Simulation summary

When Ta₂VN₃ (#190) is calculated with OFR2, the cell volume is 128.0 Å³ and the number of formula units Z is 2. When SrTcO₃ (#12) is calculated with r2SCAN+D3(BJ)-ATM, the cell volume (20 atoms) is 298.1 Å³. When MnCl2 (P-3m1) is calculated with r2SCAN+U+rVV10, the cell volume (3 atoms) is 68.46 Å³. When Pb₂TiBiO₆ (#225) is calculated with LDA, the cell volume is 545.7 Å³, the number of atoms in the cell is 40 and the volume per atom is 13.64 Å³. We ran PBE on Eu2STe (P4/mmm) and found that its cell volume is 120.5 Å³ and its number of atoms in the cell is 4. We ran r2SCAN+U on Ag₃NiF₇ (#12) and found that its cell volume (Z = 2) is 294.8 Å³. We ran MACE-MPA-0 (machine-learned potential) on HfAu₄ (#87) and found that its cell volume (10 atoms) is 181.7 Å³. When Pd (Fm-3m) is calculated with EAM (force field), the cell volume (4 atoms) is 58.88 Å³. When K₄HfTe₃Cl₂ (#12) is calculated with r2SCAN+rVV10, the cell volume (Z = 12) is 3935 Å³. We ran PBEsol on ordered Sc₀.₅In₀.₅N (#164) and found that its cell volume (12 atoms) is 142.5 Å³ and its volume per atom is 11.87 Å³. When LiGeSbTe3 (P3m1) is calculated with r2SCAN+rVV10, the cell volume is 165.9 Å³ and the number of atoms in the cell is 6. We ran rev-vdW-DF2 on Zr₈WMo₁₅O₆₄ (#8) and found that its cell volume is 2784 Å³ and its number of formula units Z is 2.